DFT results

| compound | space group | theory | result |
|---|---|---|---|
| cubic Bi1 Rh1 Se1 | P2_13 | PET-OMat-S+D3(BJ) (machine-learned potential) | unit cell volume 250.3 Å³; number of formula units Z 4 |
| hexagonal B4 Ta1 V1 | P6/mmm | r²SCAN | unit cell volume 50.70 Å³; number of atoms in the cell 6; volume per atom 8.450 Å³ |
| orthorhombic Co1 Ni2 Pt1 | F222 | EAM (force field) | unit cell volume (16 atoms) 185.7 Å³ |
| trigonal As2 Ca1 Zn2 | P-3m1 | r2SCAN+D3(BJ) | unit cell volume 101.9 Å³; number of formula units Z 1 |
| tetragonal thallium monoselenide | I4/mcm | MACE-MPA-0 (machine-learned potential) | unit cell volume 497.1 Å³; number of atoms in the cell 16 |
| CuGaSeS | Cc | LDA | unit cell volume 310.6 Å³; number of formula units Z 4 |
| AgCu2Zn4 | I4/mmm | PET-OMAD-S (machine-learned potential) | unit cell volume 192.1 Å³; number of formula units Z 2; volume per atom 13.72 Å³ |
| rhombohedral Ag6 F12 Mg1 | R-3 | r²SCAN | unit cell volume (hexagonal axes) 803.7 Å³; number of formula units Z 3 |
| Mg2Te3O | P21 | PBEsol | unit cell volume 311.1 Å³; number of atoms in the cell 12; volume per atom 25.92 Å³ |
| triclinic Ba1 Hf1 Sn1 Te5 | P-1 | r²SCAN | unit cell volume (32 atoms) 1177 Å³ |
| tetragonal SrZrO3 | I4/mcm | MACE-MPA-0+D3(BJ) (machine-learned potential) | unit cell volume 283.2 Å³; number of formula units Z 4 |
| monoclinic Cl6 In1 K4 Tl1 | C2/m | HSE06 | unit cell volume (24 atoms) 784.9 Å³; volume per atom 32.70 Å³ |